Simulation summary

| Formula | Symmetry | Functional | Permittivity at 633 nm (ε1) | Permittivity at 633 nm (ε2) |
|---|---|---|---|---|
| Ga$_{3}$AgTi$_{2}$ | No. 44 | r2SCAN meta-GGA | 5.2 | 17 |
| Sn$_{3}$Mg$_{5}$K$_{2}$ | No. 139 | r2SCAN meta-GGA | 20 | 23 |
| PtMgLiGe | No. 216 | r2SCAN meta-GGA | -2.5 | 2.6 |
| Rh$_{3}$MgGe$_{7}$ | No. 167 | r2SCAN meta-GGA | 6.5 | 25 |
| Zn$_{9}$Mg$_{2}$Ba | No. 166 | r2SCAN meta-GGA | -15 | 38 |
| AuNi$_{3}$P$_{8}$ | No. 148 | r2SCAN meta-GGA | 20 | 25 |
| ZrRhPdPt | Pmmm | r2SCAN meta-GGA | 20 | 31 |
| Ni$_{3}$BAs | No. 12 | r2SCAN meta-GGA | -1.7 | 22 |
| Ti6TaNb2 | Ibam | r2SCAN meta-GGA | 0.70 | 33 |
| Ti3NbRh2 | P4/mmm | r2SCAN meta-GGA | -1.4 | 19 |
| NiMo$_{2}$P$_{3}$ | No. 12 | r2SCAN meta-GGA | 6.7 | 23 |
| AuAg$_{2}$Sc | No. 59 | r2SCAN meta-GGA | -0.02 | 17 |
| Pt2InGe | Pmmn | r2SCAN meta-GGA | -8.1 | 12 |
| Ag$_{3}$Li$_{4}$RbF$_{12}$ | No. 204 | r2SCAN meta-GGA | 3.9 | 0.34 |
| Sn$_{3}$Pd$_{3}$Mg | No. 148 | r2SCAN meta-GGA | 3.6 | 21 |
| Ga$_{2}$Rh | No. 63 | r2SCAN meta-GGA | 6.3 | 14 |